r²SCAN run on LiNiSn (Pnma) finished: total magnetic moment = 0.00 μB/formula unit
GGA-PBEsol run on FeVN2Br2 (P-6m2) (remark: another spin order may be lower) finished: total magnetic moment = 4.48 μB/formula unit
rMS-RPBEl run on FePt2Pd2Ni3 (P2/m) (remark: another spin order may be lower) finished: total magnetic moment = 6.91 μB/formula unit
r²SCANh run on Cu2AuTaTe4 (P-42m) finished: total magnetic moment = 0.00 μB/formula unit
r²SCAN+rVV10 run on VCu7 (Fm-3m) (remark: another spin order may be lower) finished: total magnetic moment = 3.02 μB/formula unit
HSE run on Rb4B6Sb11 (F23) finished: total magnetic moment = 0.00 μB/formula unit
r²SCAN run on Au4Ge3P5 (Pc) finished: total magnetic moment = 0.00 μB/formula unit
r²SCAN+rVV10 run on PdIn2S4 (I4/m) finished: total magnetic moment = 0.00 μB/formula unit
GGA-PBEsol run on Be12V (I4/mmm) finished: total magnetic moment = 0.34 μB/formula unit
r²SCAN run on Hg2MoO5 (P-1) finished: total magnetic moment = 0.00 μB/formula unit
r²SCAN+rVV10 run on LiAuSe (Fddd) finished: total magnetic moment = 0.00 μB/formula unit
r²SCAN run on Ti3RhCo4Ir4 (P2/m) (remark: another spin order may be lower) finished: total magnetic moment = 7.01 μB/formula unit
DFT-LDA run on FeNi2 (Pmmm) (remark: another spin order may be lower) finished: total magnetic moment = 3.78 μB/formula unit
r²SCAN run on Ce2MnN3 (Immm) finished: total magnetic moment = 0.00 μB/formula unit
r²SCAN run on Pt3Pd2Ni2 (R3m) (remark: another spin order may be lower) finished: total magnetic moment = 2.72 μB/formula unit
GGA-PBEsol run on Au2Sb4Te3 (P-3m1) finished: total magnetic moment = 0.00 μB/formula unit
r²SCAN run on K2ScReO6 (P4mm) finished: total magnetic moment = 0.00 μB/formula unit
r²SCAN+rVV10 run on ThMo6Se8 (R-3) finished: total magnetic moment = 0.00 μB/formula unit
GGA-PBEsol run on PdFe (P-3m1) finished: total magnetic moment = 3.14 μB/formula unit
r²SCAN run on ZrAl3C3 (P63/mmc) finished: total magnetic moment = 0.00 μB/formula unit
optB86b-vdW run on PdPt4Ni3 (I4/mmm) (remark: another spin order may be lower) finished: total magnetic moment = 3.34 μB/formula unit
r²SCAN run on GdTiNbO6 (Pnc2) finished: total magnetic moment = 0.00 μB/formula unit
r²SCAN run on Gd2O3 (gadolinia) (R-3c) (remark: other calculations of this phase find no net moment) finished: total magnetic moment = 14.0 μB/formula unit
HISS run on SnFeH (Pmma) (remark: another spin order may be lower) finished: total magnetic moment = 2.10 μB/formula unit